| compound | symmetry | system | functional | remark | result | experiment |
|---|---|---|---|---|---|---|
| CaZn₂As₂ | P3̄m1 | - | HSE06 | - | theoretical electronic band gap 1.29 eV | - |
| HfRhAgSn | F4̄3m | - | BLYP | - | theoretical electronic band gap 0.00 eV | - |
| CdInGaSe₂Te₂ | C2 | - | SOGGA11 | doubtful | effective mass of electrons 0.27 m₀ | - |
| CdBe4S2Se3 | Imm2 | - | r2SCAN+D4 | - | ⟨ε_∞⟩ 5.620; mean long-wavelength refractive index 2.371 | - |
| W₅Nb₄ | C2/m | - | r2SCAN | - | average DOS within approximately ±0.2 eV of the Fermi level 0.533 states/eV per atom | - |
| ScTi₂S₄ | C2/m | - | r2SCAN | - | plasma frequency 2.03 eV; Fermi velocity v_F (rms) 2.58 ×10⁵ m/s; figure of merit ρ_0λ 32.9 ×10⁻¹⁶ Ω m²; lowest Drude plasma frequency 1.38 eV; max. plasma freq. 2.40 eV; ρλ product along the best axis 24.6 ×10⁻¹⁶ Ω m² | - |
| C15 CaNi2 | Fd-3m | - | r2SCAN | - | rigidity modulus 44.4 GPa; Young's modulus (Y) 116 GPa; ν 0.31; D_calc 5.80 g/cc; bulk modulus of elasticity 100 GPa; A^U 0.16 | - |
| Mg₃MnO₄ | Cmmm | - | r2SCAN + SOC | - | magnetocrystalline anisotropy constant 0.044 MJ/m³; magnetic anisotropy energy (MAE) 0.021 meV per magnetic atom | - |
| PtCu3 | Cmmm | - | r2SCAN+D3(BJ)-ATM+SOC | - | average volume per atom 12.5 Å³ per atom | - |
| ZrSnPtSe₆ | Cm | - | rev-vdW-DF2 | - | harmonic mean of the directional hole effective masses 0.347 m₀ | - |
| MgAg | Pm3̄m | - | LDA | - | E_form -0.27 eV/atom | formation enthalpy -0.195 eV/atom (B2) |
| Mg2SiO4 | Fd-3m | interstitial Mg | r2SCAN with HSE06 band edges | further charges may be stable | zero-phonon line for hole capture in charge state +1 5.02 eV; Franck-Condon shift d_FC for capture of a hole by a center of charge +1 2.53 eV; avg. phonon energy (h⁺ capture at q = +1) 72 meV; HR factor S, lower limit (h⁺ capture, charge state +1) 35.3; crossing-point barrier for nonradiative multiphonon hole capture by the center in charge state +1 0.61 eV; PL peak position for radiative hole capture by the +1 charge state 2.48 eV | - |
| CuBeCr₄S₈ | F4̄3m | - | r2SCAN | - | net magnetization 0.55 T; DOS spin polarization at E_F 96 % | - |
| CaCTeO5 | Pbca | at 300 K | r2SCAN | - | frequency ω at which the normalized cumulative κ_L reaches 50% 45 1/cm; frequency ω at which the normalized cumulative κ_L reaches 90% 147 1/cm | - |
| Cu2Mn(PO4)2 | P1 | - | r2SCAN+U | - | largest sphere-integrated spin magnetisation 4.16 μB | - |
| BiMnRuO₆ | P4₂nm | - | r2SCAN+U | - | maximum ρλ over the transport axes 195 ×10⁻¹⁶ Ω m²; current spin polarisation P -5 % | - |
| orthorhombic CaMnO₃(100)/cubic HfO₂(110) junction | - | - | r2SCAN+rVV10 | - | work of separation W_sep 1.79 J/m2; shortest nearest-neighbor distance across the interface 2.10 Å; potential step due to the interface dipole 0.656 eV | - |
| yttrium trichloride | C2/m | - | r2SCAN+rVV10 shifted to the HSE06 gap | - | n_∞ 1.73; high-frequency dielectric constant ε_∞ 2.98; index of refraction at 589 nm 1.75; long-wavelength birefringence 0.029; birefringence (λ = 589 nm) 0.032; Abbe number V_d 38 | - |
| ZrGeTeSe₃ | Cmc2₁ | - | r2SCAN + SOC | The undoped crystal's own electrons and holes change the coefficient by 10 μV/K or more up to 10¹⁸ per cm³ at 600 K and up to 10¹⁹ at 900 K, and the second set's often at heavier doping and lower temperature too. Those values hang on the gap, and on giving electrons and holes the same relaxation time. r2SCAN usually makes a gap too narrow. HSE06 gives these bands a gap of 0.86 eV | intrinsic Seebeck coefficient along the c axis at 300 K 281 uV/K; intrinsic Seebeck coefficient along the c axis at 600 K 162 uV/K; intrinsic Seebeck coefficient along the c axis at 900 K 130 uV/K | - |
| La₂MgZn₃Al₄ | P4̄m2 | - | r2SCAN | - | bulk modulus K 71 GPa | - |
| TbNi₃Ga₂ | P6/mmm | - | r2SCAN | - | volume-normalised absorption cross-section of a small spherical particle in water over 400–700 nm 19 μm²/μm³; volume-normalised absorption cross-section of a small spherical particle in water over 700–1350 nm 4.5 μm²/μm³ | - |
| Fe₅GaIn₂ | P4/mmm | under 20 GPa pressure | r2SCAN | - | magnetic moment per atom 1.50 μ_B/atom | - |
| TbYCu₂O₄ | P3̄m1 | - | r2SCAN | 4f levels left out | theoretical smallest valence-to-conduction band separation at the same k-point 3.00 eV | - |
| Zn₂GaBiO₆ | R3 | - | PBEsol | - | bulk modulus K 172 GPa | - |
| PuMoB₄ | Pbam | - | r2SCAN | - | mean Bader effective charge Q_B of Pu 1.51 e; mean Bader effective charge Q_B of Mo 0.79 e; mean Bader effective charge Q_B of B -0.57 e | - |
| Fe₃Rh₃Pt₂ | Pmmm | - | r2SCAN | - | E_form -0.21 eV/atom | - |
| Ag₂SnSb | Fm3̄m | - | LDA | - | E_form 0.14 eV/atom | - |
| LiScO2 | I41/amd | Li on Sc's site, in the growth that favours it most | r2SCAN with HSE06 band edges | - | midgap formation energy -0.76 eV | - |
| SrYSi | P4/nmm | cell parameters taken from SrYGa | r2SCAN | - | ρλ along the c-axis 26.28 10⁻¹⁶ Ω m² | - |
| Ti₂WPd | P4/mmm | - | r2SCAN | - | reflectance at 450 nm 60 %; reflectance at 550 nm 67 %; reflectance at 633 nm 66 %; reflectance at 650 nm 65 % | - |
| CaLaFeTiO₆ | Pc | - | r2SCAN+U | without LO-TO splitting | top zone-centre optical mode 747 1/cm | - |
| HfSiO4 | I41/amd | Ti on Hf's site next to a vacancy of Si | HSE06 | the host may rearrange around Ti_Hf–v_Si(+1); a lower state of Ti_Hf–v_Si(+1) may be missing; Ti_Hf–v_Si can rearrange into a lower defect; v_Si(+2) can rearrange into a lower defect; the host may rearrange around v_Si(+2); v_Si can rearrange into a lower defect | pair binding energy for p-type limit, E_F = E_v (energy released on pairing) 2.40 eV | - |